{"formula": "InRuTh", "sg": "C2/m, No. 12", "case": "recoil-free γ-ray resonance absorption by ruthenium-99", "xc": "r2SCAN", "ruthenium isomer shift referenced to metallic ruthenium [mm/s]": -0.25, "Ru Mössbauer quadrupole coupling constant e²qQ [mm/s]": 1.54, "Vzz(Ru) [×10²¹ V/m²]": 19.9, "(Vxx − Vyy)/Vzz at the Ru site": 0.56}